Calculated properties

HSE06 hybrid DFT predicts that a statistically disordered mixed crystal of CuAlxB1−xSe2 (x = 0.643) (I-42d) has a theoretical electronic band gap of 2.40 eV.
HSE06+D3(BJ) gives C18H15BrF3NO (P1) a theoretical Eg (direct) of 4.586 eV.